* CaBiO$_2$I (space group Cmcm): r2SCAN atomic volume 21.7 Å³ per atom